First-principles data

Within DFT-r2SCAN, PtGaGe (F-43m) is found to have a conventional cell volume (12 atoms) of 212.6 Å³.
Hf2CrMn3 (R-3m) was studied in DFT-r2SCAN (remark: doubtful), where its conventional cell volume (hexagonal axes, Z = 3) equals 279.4 Å³ and its volume per atom equals 15.52 Å³.
Within DFT-PBEsol, KYPt2Sb2 (P6_3/mmc) is found to have a conventional cell volume of 304.6 Å³ and a number of formula units Z of 2.
Within DFT-r2SCAN, LuIrSe3 (R-3) is found to have a conventional cell volume (hexagonal axes, Z = 6) of 677.7 Å³ and a volume per atom of 22.59 Å³.
Ag14Sn2Te9 (P-1) was studied in r²SCAN+rVV10, where its conventional cell volume equals 644.2 Å³, its number of atoms in the cell equals 25 and its volume per atom equals 25.77 Å³.
Within DFT-r2SCAN, Ba2PbO3 (C2) is found to have a conventional cell volume of 496.1 Å³ and a number of atoms in the cell of 24.
NaRhSe2 (R-3m) was studied in DFT-r2SCAN, where its conventional cell volume (hexagonal axes, 12 atoms) equals 244.2 Å³ and its volume per atom equals 20.35 Å³.
Within DFT-PBEsol, CsRb2Au3Sb2 (R-3m) is found to have a conventional cell volume (hexagonal axes, 24 atoms) of 787.2 Å³.
MgS2 (Pnnm) was studied in DFT-r2SCAN, where its conventional cell volume equals 116.9 Å³ and its number of atoms in the cell equals 6.
FrCs2Ag3Sb2 (R-3m) was studied in DFT-r2SCAN, where its conventional cell volume (hexagonal axes, 24 atoms) equals 913.3 Å³.
Within SevenNet-l3i5 (machine-learned potential), LiRhF6 (R-3) is found to have a conventional cell volume (hexagonal axes, 24 atoms) of 327.9 Å³.
CSiO4 (P-3m1) was studied in RPBE, where its conventional cell volume equals 170.6 Å³ and its number of atoms in the cell equals 12.
Within r²SCANh, CdHfTeO6 (P321) is found to have a conventional cell volume of 334.8 Å³ and a number of formula units Z of 3.
Within DFT-HSE06, Sc2IrAg (P4/mmm) is found to have a conventional cell volume of 71.95 Å³ and a number of atoms in the cell of 4.
Within MACE-MPA-0 (machine-learned potential), CaLaCuS3 (Cmcm) is found to have a conventional cell volume (24 atoms) of 543.9 Å³.
Ba3SrTaNbO9 (P3m1) was studied in r²SCAN+D3(BJ), where its conventional cell volume (15 atoms) equals 231.3 Å³.
Within DFT-r2SCAN, GdNi2B2C (I4/mmm) is found to have a conventional cell volume of 130.5 Å³ and a number of formula units Z of 2.
AuCuIn2 (P-3m1) was studied in DFT-PBE, where its conventional cell volume equals 85.28 Å³ and its number of atoms in the cell equals 4.
Sc3NiC4 (Immm) was studied in DFT-PBEsol, where its conventional cell volume (16 atoms) equals 173.6 Å³ and its volume per atom equals 10.85 Å³.
Cs2AgP (Cmcm) was studied in DFT-PBE, where its conventional cell volume (Z = 4) equals 579.7 Å³.
Within PET-OMat-S (machine-learned potential), Nb (Cccm) is found to have a conventional cell volume (12 atoms) of 225.2 Å³.
Pb3NBi (P63/mmc) was studied in DFT (LDA), where its conventional cell volume equals 251.4 Å³ and its number of formula units Z equals 2.
Al3BO6 (P1) was studied in DFT-r2SCAN, where its conventional cell volume equals 168.4 Å³, its number of formula units Z equals 2 and its volume per atom equals 8.420 Å³.
cassiterite (SnO2) was studied in vdW-DF2, where its conventional cell volume equals 79.08 Å³ and its number of formula units Z equals 2.